Calculated properties

With DFT (PBE), we obtain for WZ AlAs a cell volume of 94.19 Å³ and a number of atoms in the cell of 4. Calculations on CH3Cl (P21/c) with rVV10 (remark: doubtful) yield a unit cell volume of 242.1 Å³ and a number of formula units Z of 4. Calculations on Zn4MnN4F (I-4) with r²SCAN+rVV10 yield a unit cell volume (20 atoms) of 231.6 Å³ and a volume per atom of 11.58 Å³. Calculations on MgCdTe2 (R3m) with PET-OMAD-S (machine-learned potential) yield a cell volume (hexagonal axes, 24 atoms) of 810.8 Å³ and a volume per atom of 33.78 Å³. Calculations on Y4Ga2O9 (P21/c) with r2SCAN meta-GGA yield a cell volume V of 841.2 Å³, a number of formula units Z of 4 and a volume per atom of 14.02 Å³. With DFT (PBE), we obtain for MgSiO3 (C2/m) a volume of the unit cell of 207.6 Å³ and a number of atoms in the cell of 20. With PBE0, we obtain for GeSSe (Cc) a unit-cell volume (Z = 4) of 319.4 Å³. With PET-OMat-S (machine-learned potential), we obtain for GdHfN2 (R-3m) a unit cell volume (hexagonal axes) of 158.5 Å³ and a number of formula units Z of 3.